First-principles data

monoclinic GaAlO3 (space group C2/m), gap: G0W0 by the Bethe-Salpeter equation (on r2SCAN's bands) => Bethe-Salpeter binding energy E$_b$ of the first singlet exciton 0.426 eV, E(first bright exciton) − E(S$_1$) 0.000 meV, offset above S$_1$ of the lowest singlet exciton that is not optically dark 0.000 meV, total oscillator strength of the first bright excitonic transition 0.84 per nm³, f$_{osc}$ (first bright exciton, optimal polarization) 2.5 per nm³